{"formula": "monoclinic NaCaF4", "sg": "C2/m", "xc": "r²SCAN", "E above hull [meV/atom]": 45, "cohesive energy (E_coh) [eV atom⁻¹]": 4.18, "volumetric mass density [g/cm³]": 2.96}